First-principles data

[GW (G0W0 from r²SCAN)] ordered SbSI0.75Cl0.25 [Cm], cell parameters taken from Sb4Se4I3Cl: calculated direct gap E_g,dir = 1.804 eV
[r²SCAN+rVV10 with HSE06 band edges] AgAlSeTe [I2_12_12_1], Ag vacancy, in the growth regime where the defect forms most readily: formation energy ΔE_f with the Fermi level at the center of the bandgap = 0.08 eV
[DFT-r2SCAN] Be3Pt2Sc [P6/mmm]: net spin moment = 0.07 μ_B/atom
[r²SCAN+U] ordered Ba0.5Sr0.5FeO3 [P4/mmm]: V_zz at the Ba nucleus = 0.78 ×10²¹ V/m², Ba quadrupolar asymmetry parameter η_Q = 0.00, modulus of the barium nuclear quadrupole coupling e²Qq/h = 4.45 MHz, Ba NQR frequency ν_NQR (highest line) = 2.22 MHz, V_zz at the Sr nucleus = -0.39 ×10²¹ V/m², Sr quadrupolar asymmetry parameter η_Q = 0.00